N incorporated on the O sublattice (N_O) in GeO6Se2 (space group Pa-3) was studied in r2SCAN with HSE06 band edges, where its transition level below conduction band (+3/+2) equals 4.31 eV, its transition level above valence band (0/-1) equals 2.58 eV and its transition level below conduction band (0/-1) equals 2.51 eV.

Within r2SCAN + SOC, holes in thallium(I) perchlorate (TlClO4) (space group Pnma) is found to have a Seebeck coefficient at 900 K (doping 1e+18 per cm³) of 786 μV/K, a Seebeck coefficient at 900 K (doping 1e+19 per cm³) of 588 μV/K, a Seebeck coefficient at 900 K (doping 1e+20 per cm³) of 390 μV/K and a Seebeck coefficient at 900 K (doping 1e+21 per cm³) of 198 μV/K.

chromium dioxide (CrO2) (space group Pnma) was studied in r2SCAN+U, where its colour CIELAB (L*) equals 40, its colour CIELAB (a*) equals 18, its colour CIELAB (b*) equals -5 and its colour CIELAB (C*) equals 18.

A dilute Ba solute in hexagonal Mn3Sn (space group P6_3/mmc) was studied in r²SCAN (remark: it replaces Mn), where its heat of solution at saturation equals 4.71 eV and its change of volume equals 34.8 Å³ per solute atom.

Within r²SCAN, the yttrium chromium zinc carbide Y2CrZnC (space group P4/mmm) is found to have a field gradient Vzz (Zn) of -0.61 ×10²¹ V/m², a field gradient's asymmetry (Zn) of 0.00, a quadrupole coupling size (Zn) of 1.80 MHz, a highest NQR line (Zn) of 0.539 MHz, a field gradient Vzz (C) of -2.70 ×10²¹ V/m² and a field gradient's asymmetry (C) of 0.00.

the calcium manganese vanadium oxide Ca2MnVO7 (space group Cm) was studied in r2SCAN+U and HSE06, where its largest shear thickness coupling k2 equals 4.7 %, its largest clamped film e31f equals 0.43 C/m² and its largest harvesting figure equals 2.0 GPa.

O8P2PbZr (space group P-3m1) (using the BaZrP2O8 cell parameters) was studied in HSE, where its calculated band gap equals 5.47 eV.

Ti6Fe5 intermetallic (space group Immm) was studied in r²SCAN, where its states at the Fermi level equals 0.40 per eV per atom.

Ca2GaSbSe5 (space group Cmc2_1) was studied in r2SCAN+rVV10, where its mean on site force constant (Ca) equals 50 N/m, its mean on site force constant (Ga) equals 158 N/m, its mean on site force constant (Sb) equals 106 N/m and its mean on site force constant (Se) equals 92 N/m.

C10H4CuN5O2 (space group P-1) was studied in r2SCAN+rVV10, where its mean Bader charge (Cu) equals 0.94 e, its mean Bader charge (C) equals 0.73 e, its mean Bader charge (O) equals -1.21 e, its mean Bader charge (N) equals -1.35 e and its mean Bader charge (H) equals 0.22 e.

CaMn2AsN (space group Cmcm) was studied in r²SCAN, where its field gradient Vzz (Ca) equals 2.75 ×10²¹ V/m², its field gradient's asymmetry (Ca) equals 0.42, its quadrupole coupling size (Ca) equals 2.71 MHz, its highest NQR line (Ca) equals 0.571 MHz, its field gradient Vzz (Mn) equals -7.91 ×10²¹ V/m² and its field gradient's asymmetry (Mn) equals 0.46.

Within r2SCAN+rVV10 with HSE06 band edges, rhombohedral B6As(10-11) covered by L12 NbRh3(110) (remark: this method failed a lab check: a barrier's change between two metals on one substrate) is found to have an electron barrier of 1.66 eV and a hole barrier of 1.73 eV.